C12H8FN3 (P-1) / r2SCAN+rVV10 / E_form 0.0 eV atom⁻¹
disilicon dinitride oxide (Cmc21), defect pair of an Al-on-Si substitution and an Al-on-Si substitution / hybrid DFT (HSE06) / binding energy Eb for Al_Si^{0} + Al_Si^{+} ⇌ (Al_Si-Al_Si)^{+} (> 0 is attractive) 0.25 eV / binding energy Eb for Al_Si^{0} + Al_Si^{0} ⇌ (Al_Si-Al_Si)^{0} (> 0 is attractive) 0.29 eV / binding energy Eb for Al_Si^{-} + Al_Si^{0} ⇌ (Al_Si-Al_Si)^{-} (> 0 is attractive) 0.34 eV / binding energy Eb for Al_Si^{-} + Al_Si^{-} ⇌ (Al_Si-Al_Si)^{2-} (> 0 is attractive) -0.89 eV
MgCo5(P2O7)4 (P-1) / r2SCAN+U / bulk modulus K 46 GPa
Ca2TiSnSi2O10 (P-1), at a temperature of 300 K / DFT (r2SCAN) / lattice component of thermal conductivity (κl) 2.8 W m-1 K-1 / phonon thermal conductivity of the isotopically pure crystal 2.8 W m-1 K-1 / phonon thermal conductivity for a grain size of 100 nm 2.4 W m-1 K-1 / thermal diffusivity α (lattice only) 1.2 mm²/s / CV per unit volume 2.44 MJ/(m³ K) / mode-heat-capacity-weighted average anharmonic linewidth as a percentage of frequency 4.1
γ-boron, Al on a lattice site, Wyckoff position 4g (0.33, 0.98, 0), chemical potential limit giving the lowest defect formation energy / r2SCAN with HSE06 band edges / formation energy (charge +2, Fermi level at VBM) 0.67 eV / formation energy (charge +1, Fermi level at VBM) 1.26 eV / formation energy (charge 0, Fermi level at VBM) 2.19 eV
HfZr2Rh2CuAl3 (Amm2) / DFT (r2SCAN) / bulk modulus K 154 GPa
MgZn11Al (C2/m) / DFT (r2SCAN) / shear modulus 30.8 GPa / modulus of elasticity 82.2 GPa / Poisson's ratio 0.33 / density 6.48 g/cm3 / bulk modulus of elasticity 82.3 GPa / universal anisotropy index A^U 0.22
KAg3F4 (Pm-3n) / DFT (r2SCAN) / ΔE(VB1–VB2) 0.00 eV
ThPd2Si2 (I4/mmm) / DFT (r2SCAN) / thorium 6d density of states at the Fermi energy per eV per thorium atom 0.53 / thorium 5f density of states at the Fermi energy per eV per thorium atom 0.25 / palladium 4d density of states at the Fermi energy per eV per palladium atom 0.25 / silicon 3p density of states at the Fermi energy per eV per silicon atom 0.29
LiMnFeF6 (P321) / r2SCAN+U / hole effective density of states (Nv) at 300 K 4e+20 cm^-3 / splitting between the top valence band and the next same-spin band 0.00 eV / E_VBM − E_VBM(opposite spin) 1.98 eV
Rb2Y2Te3S (P3m1) / r2SCAN+rVV10 / electric field gradient Vzz at S -1.69 ×10²¹ V/m² / electric field gradient asymmetry η at the sulfur nucleus 0.00 / S NQCC (absolute value) 2.83 MHz / highest S NQR frequency 1.42 MHz
Sr6(O2)7 (C2/m) / DFT (r2SCAN) (remark: the magnetic order is undecided) / site magnetic moment (max.) 0.57 μB / saturation magnetization 0.00 T / ferromagnetic stabilization energy relative to the lowest competing magnetic order -2 meV per magnetic atom